Simulation summary

Crystal	Space group	Theory	Result
CsLi2Mg2Sn2	R-3m	DFT (r2SCAN)	volume of the conventional unit cell (hexagonal axes, Z = 3) 635.0 Å³; volume per atom 30.24 Å³
hexagonal CrPRu	P6̄2m	DFT (r2SCAN)	volume of the conventional unit cell 119.2 Å³; number of formula units Z 3; volume per atom 13.24 Å³
trigonal I₆Li₂Pu	P3̄1m	r2SCAN+rVV10	volume of the conventional unit cell 321.3 Å³; number of atoms in the cell 9
cubic PtSi	Fm3̄m	SevenNet-0 (machine-learned potential)	volume of the conventional unit cell 127.1 Å³; number of atoms in the cell 8
CaLa2ThN4	I4/mmm	hybrid DFT (HSE06)	volume of the conventional unit cell 281.7 Å³; number of formula units Z 2
monoclinic Cu₄I₂S	P2₁	r2SCAN+D4	volume of the conventional unit cell (14 atoms) 305.8 Å³
AcIrSi	I41md	DFT (r2SCAN)	volume of the conventional unit cell 278.3 Å³; number of formula units Z 4
FeP	C2/m	hybrid DFT (HSE06)	volume of the conventional unit cell (8 atoms) 88.36 Å³; volume per atom 11.04 Å³
orthorhombic O₅TaV	Pmn2₁	DFT-PBE	volume of the conventional unit cell 186.7 Å³; number of atoms in the cell 14; volume per atom 13.33 Å³
tetragonal CuO₂₇Zn₂₆	I4/mmm	r2SCANh	volume of the conventional unit cell (108 atoms) 1040 Å³
rock-salt GeTh	-	r2SCAN+rVV10	volume of the conventional unit cell 223.8 Å³; number of formula units Z 4
orthorhombic Ge₆MnRu₃	Pcc2	DFT (r2SCAN)	volume of the conventional unit cell 306.0 Å³; number of formula units Z 2; volume per atom 15.30 Å³
orthorhombic Ge₂Y₃Zn	Pnma	DFT (r2SCAN)	volume of the conventional unit cell (Z = 4) 556.8 Å³; volume per atom 23.20 Å³
double perovskite AgAuCl₆Cs₂	I4/mmm	r2SCAN+rVV10	volume of the conventional unit cell 569.0 Å³; number of formula units Z 2
hexagonal Fe₃Ta₂V	P6₃/mmc	DFT-PBEsol	volume of the conventional unit cell (Z = 2) 155.1 Å³; volume per atom 12.92 Å³
tetragonal Al₂Cu₂PtRhTi₂	P4̄m2	PET-OMat-S (machine-learned potential)	volume of the conventional unit cell 114.6 Å³; number of atoms in the cell 8
monoclinic AuBaO₂	C2/m	DFT (r2SCAN)	volume of the conventional unit cell 288.8 Å³; number of atoms in the cell 16
HgPdCl6	R-3	r2SCAN+rVV10	volume of the conventional unit cell (hexagonal axes) 545.5 Å³; number of atoms in the cell 24; volume per atom 22.73 Å³
Pb2CGe	P-4m2	PET-OMat-S (machine-learned potential)	volume of the conventional unit cell (8 atoms) 207.0 Å³; volume per atom 25.87 Å³
trigonal GaInTe	P3m1	r2SCAN+rVV10	volume of the conventional unit cell (Z = 1) 80.37 Å³; volume per atom 26.79 Å³
tetragonal LiPdTi	P4/nmm	BEEF-vdW	volume of the conventional unit cell 93.18 Å³; number of atoms in the cell 6
tetragonal O₈Si₂SnZr	I4̄	DFT-PBEsol	volume of the conventional unit cell (24 atoms) 235.2 Å³; volume per atom 9.801 Å³
tetragonal Ag₂BaInSn	I4̄m2	optB86b-vdW	volume of the conventional unit cell 266.3 Å³; number of formula units Z 2; volume per atom 26.63 Å³
rhombohedral KO₃Ta	R3̄	DFT-PBEsol	volume of the conventional unit cell (hexagonal axes, 30 atoms) 452.2 Å³